Task: estimate the PBEsol result for AlB4N3P2 (R3m).
Answer: heat of formation -0.6 eV atom⁻¹

Q: What does r2SCAN give for Y4ZrN5 (I4/m)?
A: The heat of formation is -2.0 eV atom⁻¹.

Q: What does r2SCAN+rVV10 give for TaNiS3 (P21/m)?
A: The heat of formation is -0.9 eV atom⁻¹.

Task: estimate the r2SCAN result for Ba3MgAg3 (C2/m).
Answer: heat of formation -0.2 eV atom⁻¹